DFT results

crystal  space group  theory  band gap pressure coefficient [meV/GPa]  computed band-gap deformation potential dE_g/d ln V [eV]  computed rate of change of the minimum vertical gap with the natural logarithm of volume [eV]  bulk modulus [GPa]
Ca3SnF2  Cmcm  r²SCAN  30.6  -1.37  -1.37  44.8